Simulation summary

| crystal | symmetry | case | theory | remark | result |
|---|---|---|---|---|---|
| baddeleyite-type HfO$_{2}$ | - | Ca-Si pair (Ca$_\text{Hf}$–Si$_\text{Hf}$) | r²SCAN | the host may rearrange around Ca_Hf–Si_Hf(0) | metastable (0/-1) CTL above the VBM 0.79 eV |
| m-ZrO$_{2}$ | - | C-Mg pair (C$_\text{O}$–Mg$_\text{Zr}$) | r²SCAN | - | metastable (+4/+3) CTL above the VBM 2.33 eV; metastable (+3/+2) CTL above the VBM 1.08 eV; metastable (+2/+1) CTL above the VBM 2.78 eV; metastable (+1/0) CTL above the VBM 2.65 eV; metastable (0/-1) CTL above the VBM 2.98 eV; metastable (-1/-2) CTL above the VBM 2.84 eV |
| 2H-AlN | - | Li-Y pair (Li$_\text{Al}$–Y$_\text{Al}$) | PBE0 | - | metastable (0/-1) CTL above the VBM 1.50 eV |
| bixbyite In$_{2}$O$_{3}$ | Ia$\bar{3}$ | S-on-O substitution | HSE | the host may rearrange around S_O(+6); S_O(+6) may not be converged | metastable (+6/+5) CTL above the VBM 1.49 eV; metastable (+6/+5) CTL below the CBM 1.12 eV |